Computed values

Within HSE06, trigonal ZnTiN2 (P3m1, #156) is found to have a calculated bandgap energy of 2.1 eV.

Within HSE06, triclinic C15H22O3 (P1, #1) is found to have a calculated bandgap energy of 4.9 eV.

Within r²SCAN, hexagonal Ni2InGa (P63/mmc, #194) is found to have a calculated bandgap energy of 0.0 eV.

orthorhombic BaB2Se4 (Cccm, #66) was studied in HSE06, where its calculated bandgap energy equals 2.5 eV.